Within r²SCAN+D4, AcHO (space group No. 216) is found to have a cell volume V (Z = 4) of 202.6 Å³ and a volume per atom of 16.88 Å³.
cubic perovskite CsCdF3 (space group No. 221) was studied in PBE+D4, where its volume of the conventional unit cell (Z = 1) equals 94.09 Å³.
TaW3 (space group No. 225) was studied in r2SCAN meta-GGA, where its volume of the unit cell equals 260.9 Å³, its number of formula units Z equals 4 and its volume per atom equals 16.31 Å³.
CaRhBeSi2 (space group No. 129) was studied in DFT (PBE), where its unit cell volume equals 162.2 Å³ and its number of atoms in the cell equals 10.
Within DFT (PBEsol), OsGa3 (space group No. 136) is found to have a cell volume of 282.6 Å³ and a number of formula units Z of 4.
Pd10CdNi (space group No. 12) was studied in SevenNet-0 (machine-learned potential), where its unit-cell volume equals 372.6 Å³, its number of formula units Z equals 2 and its volume per atom equals 15.52 Å³.
Within r²SCAN+rVV10, β-Mn2V2O7 (space group No. 12) is found to have a unit-cell volume of 269.4 Å³ and a number of formula units Z of 2.
Within r²SCAN+D4, RbBr (space group No. 160) is found to have a cell volume (hexagonal axes) of 492.0 Å³, a number of formula units Z of 6 and a volume per atom of 41.00 Å³.
RuPtCoNi5 (space group No. 123) was studied in r2SCAN meta-GGA, where its cell volume equals 94.38 Å³ and its number of formula units Z equals 1.
Within r²SCANh, Sr3Be5ZnAs6 (space group P31m) is found to have a unit cell volume (15 atoms) of 294.4 Å³.
Within HSE06 hybrid DFT, SnTa2O6 (space group No. 162) is found to have a unit-cell volume of 128.0 Å³ and a number of formula units Z of 1.
Within r2SCAN meta-GGA, Ti6Re (space group No. 148) is found to have a unit cell volume (hexagonal axes) of 351.8 Å³ and a number of atoms in the cell of 21.